{"formula": "anatase TiO2", "sg": "I41/amd", "xc": "DFT-r2SCAN", "lattice thermal conductivity enhancement on isotopic purification at 300 K (r2SCAN) [%]": 0.3}